Calculated properties

- cubic BaF2(111) on a cubic CoSi2(111) substrate: r2SCAN+rVV10 (remark: an idealized interface; this method failed its lab check) ion-relaxed inverse interfacial capacitance C_i⁻¹ 0.0 m²/F, relaxed-ion EOT penalty 0.0 Å
- Fm-3m TaN(100) on Cc Ga2S3(010): r2SCAN+rVV10 shortest nearest-neighbor distance across the interface 2.53 Å, interface dipole potential step ΔV -2.08 eV
- orthorhombic MgCoGa in Pmmm: DFT-r2SCAN σ_abs/V for a small spherical nanoparticle in water at λ = 400–700 nm 17 μm²/μm³, σ_abs/V for a small spherical nanoparticle in water at λ = 700–1350 nm 3.3 μm²/μm³
- orthorhombic ordered Mg0.2Hg0.4Zn0.4Te in C2221: DFT-PBEsol (remark: doubtful: it relaxed to a cell whose proportions differ from the given one's by over 8%) directional harmonic mean hole mass ⟨1/m_h*⟩⁻¹ 0.113 m₀, energy relative to the ordered I-4m2 structure -0.388 meV atom⁻¹